RbSnSbTe3 [P2_1/m] | HSE06 | computed lowest direct bandgap: 1.07 eV | bandgap calculated with spin–orbit coupling (SOC): 0.82 eV | computed smallest direct gap including spin–orbit coupling (SOC): 0.94 eV
RbAgCuCl5 [C2/c] | r²SCAN+U+rVV10 | distance to the convex hull: 87 meV per atom | volumetric mass density: 3.48 g/cm³
MnTi2Te6 [P-3m1] | r²SCAN+rVV10 | G: 16.0 GPa | elastic modulus: 40.8 GPa | Poisson ratio (ν): 0.27 | volumetric mass density: 6.21 g/cm³ | inverse volume compressibility: 26.5 GPa | universal elastic anisotropy (AU): 2.4
ordered Hf0.5Zr0.5Fe2 [F-43m] | r2SCAN | free-carrier plasma frequency: 3.87 eV | vF,rms: 3.93 ×10⁵ m/s | interconnect figure of merit ρλ: 13.6 ×10⁻¹⁶ Ω m² | spin polarization of the current: 20 %